Calculated properties

Calculations on electrons in tetragonal SrHfO3 in I4/mcm, #140 with r2SCAN + spin-orbit coupling yield a highest power factor over relaxation time (with a coefficient of at least 100 microvolt per K, 300 K) of 6.2 ×10¹⁰ W/(m K² s) and a highest power factor over relaxation time (with a coefficient of at least 100 microvolt per K, 600 K) of 26 ×10¹⁰ W/(m K² s). With GGA-PBEsol, we obtain for the (001) surface of MoSi2 in Pnma (16.7 Å film) a calculated band gap of 0.00 eV. With r2SCAN+rVV10, we obtain for Pm-3m VTc(110) deposited on Pca21 HfO2(110) a shortest distance across of 1.82 Å and an interface dipole of 1.66 eV. Calculations on ZnGaAlTe2Se2 in C2, #5 with r2SCAN+rVV10 yield a quadrupole coupling size (Ga) of 4.38 MHz, a highest NQR line (Ga) of 2.25 MHz, a field gradient Vzz (Al) of -0.34 ×10²¹ V/m², a field gradient's asymmetry (Al) of 0.37, a quadrupole coupling size (Al) of 1.20 MHz and a highest NQR line (Al) of 0.350 MHz.